Within PBEsol, KGdTe₂ in R3̄m, rhombohedral is found to have a cell volume V (hexagonal axes) of 418.4 Å³, a number of formula units Z of 3 and a volume per atom of 34.87 Å³.
Within r2SCAN, bcc K is found to have a unit cell volume (2 atoms) of 152.8 Å³.
Zn2SnSiAs4 in I-4 was studied in r2SCAN+rVV10, where its unit-cell volume (16 atoms) equals 368.8 Å³.
Within HSE06, Cs₂InSb in P2₁/m, monoclinic is found to have a unit cell volume of 400.0 Å³, a number of atoms in the cell of 8 and a volume per atom of 50.00 Å³.
HfTaS₂Se₂ in Pm, monoclinic was studied in PBE+D3(BJ), where its volume of the unit cell (Z = 1) equals 126.4 Å³.
CaSc2Si2O8 in P-3c1 was studied in PBE, where its volume of the unit cell equals 387.6 Å³ and its number of formula units Z equals 2.
Within r2SCAN, YTiB4 in P6/mmm is found to have a conventional cell volume of 60.96 Å³, a number of formula units Z of 1 and a volume per atom of 10.16 Å³.
Within SevenNet-0 (machine-learned potential), BaSrHf₂O₆ in I4̄2m, tetragonal is found to have a unit-cell volume of 288.1 Å³, a number of formula units Z of 2 and a volume per atom of 14.40 Å³.